DFT results

As2Se2S (space group C2/m)
functional: r2SCAN+SOC
remark: The undoped crystal's own electrons and holes change the coefficient by 10 μV/K or more up to 10¹⁸ per cm³ at 600 K and up to 10¹⁹ at 900 K, and the second set's often at heavier doping and lower temperature too. Those values, of which some even have their sign reversed, hang on the gap, and on giving electrons and holes the same relaxation time. r2SCAN usually makes a gap too narrow. HSE06 gives these bands a gap of 1.08 eV
intrinsic Seebeck coefficient at 600 K with DOS scattering: -596 μV/K
intrinsic Seebeck coefficient at 900 K with DOS scattering: -416 μV/K

CuGa₃As₂Te₂ (space group P-4m2)
functional: r2SCAN+SOC
remark: The undoped crystal's own electrons and holes change the coefficient by 10 μV/K or more up to 10¹⁹ per cm³ at 600 K and up to 10¹⁹ at 900 K, and the second set's often at heavier doping and lower temperature too. Those values, of which some even have their sign reversed, hang on the gap, and on giving electrons and holes the same relaxation time. r2SCAN usually makes a gap too narrow. HSE06 gives these bands a gap of 0.80 eV
intrinsic Seebeck coefficient at room temperature with DOS scattering: -470 μV/K
intrinsic Seebeck coefficient at 600 K with DOS scattering: -245 μV/K
intrinsic Seebeck coefficient at 900 K with DOS scattering: -182 μV/K

AuGeAs (space group C2)
functional: HSE06+SOC
intrinsic Seebeck coefficient at room temperature with DOS scattering: -417 μV/K
intrinsic Seebeck coefficient at 600 K with DOS scattering: -118 μV/K
intrinsic Seebeck coefficient at 900 K with DOS scattering: -20 μV/K

BaYSe₂F (space group P4/mmm)
functional: r2SCAN+SOC
intrinsic Seebeck coefficient at 900 K with DOS scattering: -633 μV/K

Ca₂ZnPN (space group P2₁/m)
functional: HSE06+SOC
intrinsic Seebeck coefficient at 900 K with DOS scattering: 913 μV/K

zinc tin diarsenide (space group R3m)
functional: r2SCAN+SOC
remark: The undoped crystal's own electrons and holes change the coefficient by 10 μV/K or more up to 10¹⁹ per cm³ at 300 K, up to 10²⁰ at 600 K and up to 10²⁰ at 900 K, and the second set's often at heavier doping and lower temperature too. Those values, of which some even have their sign reversed, hang on the gap, and on giving electrons and holes the same relaxation time. r2SCAN usually makes a gap too narrow. HSE06 gives these bands a gap of 0.04 eV
intrinsic Seebeck coefficient at room temperature with DOS scattering: -24 μV/K
intrinsic Seebeck coefficient at 600 K with DOS scattering: -79 μV/K
intrinsic Seebeck coefficient at 900 K with DOS scattering: -86 μV/K

1T-ZrSe2 (space group P-3m1)
functional: HSE06+SOC
intrinsic Seebeck coefficient at 600 K with DOS scattering: 409 μV/K
intrinsic Seebeck coefficient at 900 K with DOS scattering: 286 μV/K

Ba2ZrTiS6 (space group R-3m)
functional: HSE06+SOC
intrinsic Seebeck coefficient at 600 K with DOS scattering: -508 μV/K
intrinsic Seebeck coefficient at 900 K with DOS scattering: -357 μV/K

ordered Mg₀.₂₅Hg₀.₇₅Se (space group P-43m)
functional: HSE06+SOC
intrinsic Seebeck coefficient at 600 K with DOS scattering: -507 μV/K
intrinsic Seebeck coefficient at 900 K with DOS scattering: -325 μV/K

BaCa4Te5 (space group C2/m)
functional: HSE06+SOC
intrinsic Seebeck coefficient at 900 K with DOS scattering: -79 μV/K

ZrGeTe (space group P4/nmm)
functional: HSE06+SOC
intrinsic Seebeck coefficient at 900 K with DOS scattering: 17 μV/K

ordered CuInSe₁.₅S₀.₅ (space group C2)
functional: r2SCAN+SOC
remark: The undoped crystal's own electrons and holes change the coefficient by 10 μV/K or more up to 10¹⁸ per cm³ at 300 K, up to 10¹⁹ at 600 K and up to 10²⁰ at 900 K, and the second set's often at heavier doping and lower temperature too. Those values, of which some even have their sign reversed, hang on the gap, and on giving electrons and holes the same relaxation time. r2SCAN usually makes a gap too narrow. HSE06 gives these bands a gap of 0.85 eV
intrinsic Seebeck coefficient at room temperature with DOS scattering: -170 μV/K
intrinsic Seebeck coefficient at 600 K with DOS scattering: -80 μV/K
intrinsic Seebeck coefficient at 900 K with DOS scattering: -56 μV/K

LiCaSb (space group Pnma)
functional: r2SCAN+SOC
remark: The undoped crystal's own electrons and holes change the coefficient by 10 μV/K or more up to 10¹⁸ per cm³ at 900 K, and the second set's often at heavier doping and lower temperature too. Those values hang on the gap, and on giving electrons and holes the same relaxation time. r2SCAN usually makes a gap too narrow. HSE06 gives these bands a gap of 1.06 eV
intrinsic Seebeck coefficient at 600 K with DOS scattering: 654 μV/K
intrinsic Seebeck coefficient at 900 K with DOS scattering: 433 μV/K

Zr₂NiRuSb₂ (space group I-42d)
functional: HSE06+SOC
intrinsic Seebeck coefficient at 600 K with DOS scattering: -26 μV/K
intrinsic Seebeck coefficient at 900 K with DOS scattering: -195 μV/K

AlGeS (space group R-3m)
functional: HSE06+SOC
intrinsic Seebeck coefficient at 600 K with DOS scattering: 556 μV/K
intrinsic Seebeck coefficient at 900 K with DOS scattering: 374 μV/K

germanium triphosphide (space group R-3m)
functional: HSE06+SOC
intrinsic Seebeck coefficient at room temperature with DOS scattering: 5 μV/K
intrinsic Seebeck coefficient at 600 K with DOS scattering: 9 μV/K
intrinsic Seebeck coefficient at 900 K with DOS scattering: 12 μV/K